With MACE-MPA-0 (machine-learned potential), we obtain for monoclinic SnAg4Pd in C2/m a unit cell volume of 219.1 Å³ and a number of formula units Z of 2.

With PBE+D3(BJ), we obtain for cubic AgBa2Sb in Fm-3m a unit cell volume (Z = 4) of 559.0 Å³.

Calculations on tetragonal Sn3V4Zr4Ge in I4mm with r²SCAN yield a unit cell volume of 453.9 Å³ and a number of formula units Z of 2.

With CHGNet 0.3.0 (machine-learned potential), we obtain for rock salt NbN a unit cell volume (Z = 4) of 88.18 Å³.

With r²SCAN, we obtain for orthorhombic Eu3LiO4 in Pnma a unit cell volume of 455.4 Å³, a number of formula units Z of 4 and a volume per atom of 14.23 Å³.

Calculations on rhombohedral Ni6ScGe4 in R-3m with r²SCAN yield a unit cell volume (hexagonal axes) of 419.4 Å³ and a number of atoms in the cell of 33.

Calculations on monoclinic Al2SrBa2AsP3 in Cm with HSE06 yield a unit cell volume (Z = 2) of 482.4 Å³.

With r²SCAN+rVV10, we obtain for Rb2Ag2ZrS4 in C222 a unit cell volume (Z = 2) of 484.6 Å³.

Calculations on orthorhombic Rh5Cr in Amm2 with HSE06 yield a unit cell volume of 156.8 Å³ and a number of formula units Z of 2.

Calculations on SrV2O6 in C2/m with vdW-DF3-opt2 (remark: doubtful: it relaxed to a cell whose proportions differ from the given one's by over 8%) yield a unit cell volume of 268.3 Å³, a number of formula units Z of 2 and a volume per atom of 14.91 Å³.

Calculations on orthorhombic CdMg2Te3 in Pnnm with r²SCAN+rVV10 yield a unit cell volume (Z = 4) of 813.1 Å³.

With r²SCAN+U, we obtain for triclinic Ir4Cu4BiBa7O24 in P1 a unit cell volume of 1069 Å³ and a number of formula units Z of 2.

Calculations on tetragonal Ga2MnSe4 in I-42m with r²SCAN yield a unit cell volume of 349.1 Å³, a number of atoms in the cell of 14 and a volume per atom of 24.94 Å³.

With r²SCAN, we obtain for monoclinic ZrSc3N in C2/m a unit cell volume of 2291 Å³ and a number of atoms in the cell of 120.

Calculations on orthorhombic Al2Se3 in Imm2 with r²SCAN+rVV10 yield a unit cell volume of 247.7 Å³, a number of formula units Z of 2 and a volume per atom of 24.77 Å³.

Calculations on HfSnO4 in Pmmm with PBEsol yield a unit cell volume of 147.5 Å³ and a number of atoms in the cell of 12.